Computed values

| Compound | Symmetry | Theory | Result |
|---|---|---|---|
| Nb4Al4Si2C9 | P-3m1 | PBEsol | cell volume 208.6 Å³; number of atoms in the cell 19 |
| Mg$_2$Hg$_4$SeS$_5$ | Cm, No. 8 | HSE06 | cell volume 609.0 Å³; number of atoms in the cell 24 |
| CsSmS$_2$ | R$\bar{3}$m, No. 166 | CHGNet 0.3.0 (machine-learned potential) | unit-cell volume (hexagonal axes, Z = 3) 371.5 Å³ |
| Cu3S2Se | P-6m2 | PBEsol | unit cell volume 207.7 Å³; number of formula units Z 2 |